r2SCAN+rVV10 run on LaGeI (space group P-3m1) finished: density of states at the Fermi energy including spin-orbit interaction = 0.36 per eV per atom
r²SCAN run on ScTiPt₆ (space group P4/mmm) finished: density of states at the Fermi energy including spin-orbit interaction = 0.48 per eV per atom, cohesive energy per atom with spin-orbit coupling (SOC) = 5.96 eV per atom
r2SCAN+rVV10 run on FrZnAmTe₃ (space group Cmcm) finished: density of states at the Fermi energy including spin-orbit interaction = 0.51 per eV per atom
r²SCAN run on Pd₄Te₃Se₂ (space group C2/m) finished: density of states at the Fermi energy including spin-orbit interaction = 0.43 per eV per atom
r²SCAN run on Mn₃Pd₃Pt₂ (space group Cmmm) finished: density of states at the Fermi energy including spin-orbit interaction = 0.43 per eV per atom
r²SCAN run on VPd3Pt4 (space group C2/m) finished: density of states at the Fermi energy including spin-orbit interaction = 0.89 per eV per atom
r²SCAN run on Ta₄WRh (space group P4/mmm) finished: density of states at the Fermi energy including spin-orbit interaction = 0.59 per eV per atom, cohesive energy per atom with spin-orbit coupling (SOC) = 7.39 eV per atom
r²SCAN run on Cr3SnN (space group P-4m2) finished: density of states at the Fermi energy including spin-orbit interaction = 0.55 per eV per atom
r²SCAN run on La2NiPd4Sb3 (space group P-4m2) finished: density of states at the Fermi energy including spin-orbit interaction = 0.57 per eV per atom
r²SCAN run on MnRhPt14 (space group Amm2) finished: density of states at the Fermi energy including spin-orbit interaction = 1.42 per eV per atom, cohesive energy per atom with spin-orbit coupling (SOC) = 5.13 eV per atom
r2SCAN+rVV10 run on Zr2PTe2 (space group R-3m) finished: density of states at the Fermi energy including spin-orbit interaction = 0.35 per eV per atom
r²SCAN run on RhPd12Pt3 (space group P4/mmm) finished: density of states at the Fermi energy including spin-orbit interaction = 1.46 per eV per atom
r²SCAN run on HfNbMo4 (space group Cmmm) finished: density of states at the Fermi energy including spin-orbit interaction = 0.48 per eV per atom
r²SCAN run on NbOs₂Ir (space group P4/mmm) finished: density of states at the Fermi energy including spin-orbit interaction = 0.78 per eV per atom, cohesive energy per atom with spin-orbit coupling (SOC) = 7.39 eV per atom
r²SCAN run on Y₂VPt₃Ge₄ (space group P-4m2) finished: density of states at the Fermi energy including spin-orbit interaction = 0.30 per eV per atom
r²SCAN run on HfNbP (space group Pnma) finished: density of states at the Fermi energy including spin-orbit interaction = 0.42 per eV per atom, cohesive energy per atom with spin-orbit coupling (SOC) = 6.38 eV per atom
r²SCAN run on LaPd₆Te₂ (space group I4mm) finished: density of states at the Fermi energy including spin-orbit interaction = 0.40 per eV per atom
r²SCAN run on MgIr₂B₂ (space group Fddd) finished: density of states at the Fermi energy including spin-orbit interaction = 0.09 per eV per atom, cohesive energy per atom with spin-orbit coupling (SOC) = 5.85 eV per atom
r²SCAN run on RaEuTa₂O₇ (space group Immm) finished: density of states at the Fermi energy including spin-orbit interaction = 0.26 per eV per atom
r²SCAN run on Hf3TiRh2 (space group P4mm) finished: density of states at the Fermi energy including spin-orbit interaction = 0.64 per eV per atom, cohesive energy per atom with spin-orbit coupling (SOC) = 6.17 eV per atom
r²SCAN run on Hf₂Mn₂In (space group Cmmm) finished: density of states at the Fermi energy including spin-orbit interaction = 0.71 per eV per atom
r2SCAN+rVV10 run on Mn2GeTe4 (space group Pnma) finished: density of states at the Fermi energy including spin-orbit interaction = 0.10 per eV per atom
r2SCAN+rVV10 run on CrTaSe₅ (space group P2₁/m) finished: density of states at the Fermi energy including spin-orbit interaction = 0.19 per eV per atom
r2SCAN+rVV10 run on Ta₂ReSeS₅ (space group Cm) finished: density of states at the Fermi energy including spin-orbit interaction = 0.35 per eV per atom
r²SCAN run on Y₅Au₄Zn (space group P4/mmm) finished: density of states at the Fermi energy including spin-orbit interaction = 0.55 per eV per atom
r2SCAN+rVV10 run on Ba₄AcS₅ (space group I4/m) finished: density of states at the Fermi energy including spin-orbit interaction = 0.25 per eV per atom
r²SCAN run on LaNiIr₂Al₄ (space group R-3m) finished: density of states at the Fermi energy including spin-orbit interaction = 0.36 per eV per atom, cohesive energy per atom with spin-orbit coupling (SOC) = 5.26 eV per atom
r²SCAN run on MnPd₃Au (space group C2/c) finished: density of states at the Fermi energy including spin-orbit interaction = 0.37 per eV per atom
r²SCAN run on YCu₄Au₈ (space group I4/mmm) finished: density of states at the Fermi energy including spin-orbit interaction = 0.30 per eV per atom
r2SCAN+rVV10 run on Y₆AsTe₂Se₃ (space group C2/m) finished: density of states at the Fermi energy including spin-orbit interaction = 0.38 per eV per atom
r²SCAN run on Au₁₂In₅Ga₂ (space group C2/m) finished: density of states at the Fermi energy including spin-orbit interaction = 0.26 per eV per atom
r²SCAN run on Ti4AuSnC2 (space group P-6m2) finished: density of states at the Fermi energy including spin-orbit interaction = 0.60 per eV per atom